Simulation summary

MgSb4Te7 [P-3m1], electrons
functional: r2SCAN+SOC
remark: The undoped crystal's own electrons and holes change the coefficient by 10 μV/K or more up to 10¹⁸ per cm³ at 300 K, up to 10¹⁹ at 600 K and up to 10¹⁹ at 900 K, and the second set's often at heavier doping and lower temperature too. Those values hang on the gap, and on giving electrons and holes the same relaxation time. r2SCAN can close a real gap. HSE06 gives these bands a gap of 0.12 eV
thermopower S with 1e+19 carriers/cm³ at 600 K: -100 uV/K
thermopower S with 1e+20 carriers/cm³ at 600 K: -67 uV/K

AlB2Ir5Mg2 [P4/mbm], p-type carriers
functional: r2SCAN+SOC
remark: The undoped crystal's own electrons and holes change the coefficient by 10 μV/K or more up to 10²¹ per cm³ at 300 K, up to 10²¹ at 600 K and up to 10²¹ at 900 K, and the second set's often at heavier doping and lower temperature too. Those values hang on the overlap, and on giving electrons and holes the same relaxation time. r2SCAN can close a real gap
thermopower S with 1e+18 carriers/cm³ at 600 K: 9 uV/K
thermopower S with 1e+19 carriers/cm³ at 600 K: 9 uV/K
thermopower S with 1e+20 carriers/cm³ at 600 K: 9 uV/K
thermopower S with 1e+21 carriers/cm³ at 600 K: 8 uV/K

LaPO4 (lanthanum phosphate) [P6222], electron transport
functional: r2SCAN+SOC
remark: The electrons are so heavy that they may hop rather than move in bands, which the calculation assumes
thermopower S with 1e+18 carriers/cm³ at 600 K: -922 uV/K
thermopower S with 1e+19 carriers/cm³ at 600 K: -724 uV/K
thermopower S with 1e+20 carriers/cm³ at 600 K: -525 uV/K
thermopower S with 1e+21 carriers/cm³ at 600 K: -327 uV/K

rock-salt tin telluride [Fm-3m], p-type carriers
functional: r2SCAN+SOC
remark: The undoped crystal's own electrons and holes change the coefficient by 10 μV/K or more up to 10¹⁸ per cm³ at 300 K, up to 10¹⁹ at 600 K and up to 10²⁰ at 900 K, and the second set's often at heavier doping and lower temperature too. Those values hang on the gap, and on giving electrons and holes the same relaxation time. r2SCAN usually makes a gap too narrow. HSE06 gives these bands a gap of 0.06 eV
thermopower S with 1e+18 carriers/cm³ at 600 K: 92 uV/K
thermopower S with 1e+19 carriers/cm³ at 600 K: 174 uV/K
thermopower S with 1e+20 carriers/cm³ at 600 K: 155 uV/K
thermopower S with 1e+21 carriers/cm³ at 600 K: 64 uV/K

ordered Rb0.5Li0.5BH4 [Cmc21], electron transport
functional: HSE06+SOC
thermopower S with 1e+18 carriers/cm³ at 600 K: -532 uV/K
thermopower S with 1e+19 carriers/cm³ at 600 K: -336 uV/K
thermopower S with 1e+20 carriers/cm³ at 600 K: -153 uV/K

AgInS5Zn3 [P1], p-type carriers
functional: HSE06+SOC
thermopower S with 1e+18 carriers/cm³ at 600 K: 656 uV/K
thermopower S with 1e+19 carriers/cm³ at 600 K: 459 uV/K
thermopower S with 1e+20 carriers/cm³ at 600 K: 270 uV/K
thermopower S with 1e+21 carriers/cm³ at 600 K: 112 uV/K

O6ScWY [P-31c], p-type carriers
functional: HSE06+SOC
thermopower S with 1e+18 carriers/cm³ at 600 K: 855 uV/K
thermopower S with 1e+19 carriers/cm³ at 600 K: 657 uV/K
thermopower S with 1e+20 carriers/cm³ at 600 K: 458 uV/K
thermopower S with 1e+21 carriers/cm³ at 600 K: 260 uV/K

PbZrO3 (lead zirconate) [R-3c], p-type carriers
functional: r2SCAN+SOC
thermopower S with 1e+18 carriers/cm³ at 600 K: 668 uV/K
thermopower S with 1e+19 carriers/cm³ at 600 K: 470 uV/K
thermopower S with 1e+20 carriers/cm³ at 600 K: 277 uV/K
thermopower S with 1e+21 carriers/cm³ at 600 K: 114 uV/K

BLa3O9W [P63], electron transport
functional: HSE06+SOC
thermopower S with 1e+18 carriers/cm³ at 600 K: -728 uV/K
thermopower S with 1e+19 carriers/cm³ at 600 K: -530 uV/K
thermopower S with 1e+20 carriers/cm³ at 600 K: -332 uV/K
thermopower S with 1e+21 carriers/cm³ at 600 K: -136 uV/K

ordered In0.5Al0.5Te [I4/mcm], electron transport
functional: HSE06+SOC
thermopower S with 1e+18 carriers/cm³ at 600 K: 24 uV/K
thermopower S with 1e+19 carriers/cm³ at 600 K: -166 uV/K
thermopower S with 1e+20 carriers/cm³ at 600 K: -125 uV/K

BiNbO4 (bismuth niobate) [Cmc21], p-type carriers
functional: r2SCAN+SOC
thermopower S with 1e+18 carriers/cm³ at 600 K: 780 uV/K
thermopower S with 1e+19 carriers/cm³ at 600 K: 582 uV/K
thermopower S with 1e+20 carriers/cm³ at 600 K: 385 uV/K
thermopower S with 1e+21 carriers/cm³ at 600 K: 201 uV/K

Ca2SnTe3 [Immm], p-type carriers
functional: r2SCAN+SOC
remark: The undoped crystal's own electrons and holes change the coefficient by 10 μV/K or more up to 10¹⁸ per cm³ at 900 K, and the second set's often at heavier doping and lower temperature too. Those values hang on the gap, and on giving electrons and holes the same relaxation time. r2SCAN usually makes a gap too narrow. HSE06 gives these bands a gap of 1.51 eV
thermopower S with 1e+18 carriers/cm³ at 600 K: 666 uV/K
thermopower S with 1e+19 carriers/cm³ at 600 K: 468 uV/K
thermopower S with 1e+20 carriers/cm³ at 600 K: 272 uV/K
thermopower S with 1e+21 carriers/cm³ at 600 K: 68 uV/K